First-principles data

- quartz-type aluminum orthoarsenate, T = 300 K: r2SCAN median heat-carrier speed in the least thermally conductive direction 1.9 km s⁻¹, median phonon scattering time for heat-carrying modes in the direction of poorest heat conduction 9.0 ps